Calculated properties

According to DFT-r2SCAN, Hg substituting for Au in TiAu2Cu [P4/mmm] (1 in 16) has a lattice constant a of 3.017 Å, a lattice constant c of 6.936 Å, a mean distance from the doped site to its 13 nearest neighbours of 2.890 Å and a change in volume per atom of 0.594 %.
According to HSE06 + spin-orbit coupling, n-type conduction in monoclinic silica [#9] has a Seebeck coefficient at 600 K (doping 1e+18 per cm³) of -507 μV/K, a Seebeck coefficient at 600 K (doping 1e+19 per cm³) of -311 μV/K and a Seebeck coefficient at 600 K (doping 1e+20 per cm³) of -134 μV/K.